{"formula": "MoNbNi", "sg": "Ima2", "xc": "SCAN", "near-Fermi-level density of states (DOS, window half-width ≈ 0.2 eV) [states/eV per atom]": 0.841}
{"formula": "triclinic Fe(SeO₄)F", "sg": "P-1", "xc": "r2SCAN+U", "distance between the nearest selenium and oxygen atoms [Å]": 1.64, "distance between the nearest iron and fluorine atoms [Å]": 1.94}
{"formula": "monoclinic Cu₃PdO₆", "sg": "P2/m", "xc": "HSE06", "calculated E_gap [eV]": 0.65}
{"formula": "trigonal CrHfSnO₆", "sg": "P-31c", "xc": "r2SCAN+U shifted to the HSE06 gap", "calculated optical absorption onset relative to E_g [eV]": 0.17, "direct absorption onset at α = 10 μm⁻¹ [eV]": 2.27, "optical absorption coefficient for vertical transitions at a wavelength of 589 nm [per μm]": 0.00, "maximum theoretical PV efficiency for a 0.5-micrometer-thick absorber (direct absorption only) [%]": 17.3}
{"formula": "trigonal MoVSn₂S₈", "sg": "P3m1", "case": "Br substituting for S (Br_S) (site 2 of 8), 1 in 32", "xc": "rVV10", "near-Fermi-level density of states (DOS, window half-width ≈ 0.4 eV) [states/eV per atom]": 0.281, "net μ_spin per cell [Bohr magnetons]": 3.737, "largest local magnetic moment (spin contribution) [Bohr magnetons]": 0.967}
{"formula": "Y6Se2S", "sg": "P21/c", "case": "(10-4) surface", "xc": "r2SCAN", "E_vac − E_F [eV]": 3.13}
{"formula": "orthorhombic RuCo₂NiIrAl₅", "sg": "Amm2", "xc": "MACE-MPA-0 (machine-learned potential)", "remark": "without LO-TO splitting", "highest-frequency Γ mode without LO–TO splitting [cm^-1]": 367}
{"formula": "rhombohedral Mn₂GaCr₃O₈", "sg": "R-3m", "xc": "r2SCAN+U", "manganese electric field gradient (V_zz) [×10²¹ V/m²]": 0.25, "manganese electric field gradient (EFG) asymmetry parameter": 0.00, "modulus of the manganese nuclear quadrupole coupling e²Qq/h [MHz]": 1.97, "highest pure quadrupole resonance frequency of manganese [MHz]": 0.591, "gallium electric field gradient (V_zz) [×10²¹ V/m²]": -2.68, "gallium electric field gradient (EFG) asymmetry parameter": 0.00}
{"formula": "cubic HoRh(111)/cubic Rb₂O(111)", "xc": "r2SCAN+rVV10", "remark": "this method failed a lab check: work of separation", "work of separation [J/m²]": 1.47}
{"formula": "tetragonal Sr₂HfPd₃Sb₄", "sg": "P-4m2", "xc": "r2SCAN", "strontium electric field gradient (V_zz) [×10²¹ V/m²]": 1.38, "strontium electric field gradient (EFG) asymmetry parameter": 0.53, "modulus of the strontium nuclear quadrupole coupling e²Qq/h [MHz]": 10.2, "highest pure quadrupole resonance frequency of strontium [MHz]": 1.66, "hafnium electric field gradient (V_zz) [×10²¹ V/m²]": 4.57, "hafnium electric field gradient (EFG) asymmetry parameter": 0.00}
{"formula": "tetragonal BaLa₂CdO₅", "sg": "I4/mcm", "xc": "r2SCAN", "mean Ba Bader volume [Å^3]": 24.2, "mean La Bader volume [Å^3]": 17.8, "mean Cd Bader volume [Å^3]": 16.0, "mean O Bader volume [Å^3]": 14.4}
{"formula": "monoclinic CrU₂S₆", "sg": "P2₁/c", "xc": "r2SCAN", "V/N [Å³/atom]": 20.4}